{"formula": "intermetallic W3Ta", "sg": "P4/mmm", "xc": "EAM (force field)", "cell volume [Å³]": 65.09, "number of atoms in the cell": 4, "volume per atom [Å³]": 16.27}
{"formula": "IrO4Si", "sg": "P21", "xc": "DFT-r2SCAN", "unit cell volume [Å³]": 789.8, "number of formula units Z": 12}
{"formula": "MgCdSe2 (magnesium cadmium selenide)", "sg": "Pmn21", "xc": "PET-OMat-S (machine-learned potential)", "cell volume V (8 atoms) [Å³]": 227.0}
{"formula": "B2 AuZn", "xc": "DFT-r2SCAN", "unit cell volume [Å³]": 31.20, "number of formula units Z": 1}
{"formula": "Li2Mo4NaSc6W9", "sg": "P4/mmm", "xc": "DFT-r2SCAN", "unit cell volume (22 atoms) [Å³]": 427.2}
{"formula": "Sr2AgAuO4 (strontium silver gold oxide)", "sg": "C2/m", "xc": "DFT-r2SCAN", "unit cell volume (Z = 2) [Å³]": 251.0}
{"formula": "HgGa2S4", "sg": "Aem2", "xc": "SevenNet-l3i5 (machine-learned potential)", "cell volume V [Å³]": 663.2, "number of formula units Z": 4, "volume per atom [Å³]": 23.68}
{"formula": "CoPdNi2Ge4 (cobalt palladium nickel germanide)", "sg": "Pm", "xc": "DFT-PBEsol", "conventional cell volume (8 atoms) [Å³]": 109.4}
{"formula": "InAlN2", "sg": "I-42d", "xc": "vdW-DF-cx", "unit cell volume [Å³]": 207.3, "number of atoms in the cell": 16}
{"formula": "rock-salt RbCl", "sg": "Fm-3m", "xc": "PET-OMAD-S (machine-learned potential)", "unit cell volume (8 atoms) [Å³]": 280.1}
{"formula": "intermetallic Ir2NbAl", "sg": "Fm-3m", "xc": "DFT-r2SCAN", "cell volume (16 atoms) [Å³]": 244.8, "volume per atom [Å³]": 15.30}
{"formula": "Bi2O3", "sg": "P23", "xc": "DFT-r2SCAN", "unit-cell volume (Z = 12) [Å³]": 1072, "volume per atom [Å³]": 17.87}